Computed values

MgGeN2 [R3m], -1.5% biaxial strain in the (0001) plane
functional: PBEsol
volume: 11.7 Å³ per atom